{"formula": "Sm₃CuSiS₇", "sg": "P6₃", "xc": "DFT (r2SCAN)", "remark": "signs depend on the cell's orientation", "ions' part of the Pockels coefficient (r33) [pm/V]": -0.94, "ions' part of the Pockels coefficient (r13) [pm/V]": 0.47, "ions' part of the Pockels coefficient (r51) [pm/V]": 0.01, "ions' part of the Pockels coefficient (r41) [pm/V]": 0.01}